- full-Heusler MnFe2Ge: AM05 (remark: not the ground state) magnetic moment 3.06 μB per formula unit
- Y3MoS6 (space group #148): SOGGA (remark: not the ground state) magnetic moment 2.03 μB per formula unit
- AgInTeSe (space group #24): r2SCAN magnetic moment 0.00 μB per formula unit
- BaPdBi3 (space group #107): r2SCAN magnetic moment 0.00 μB per formula unit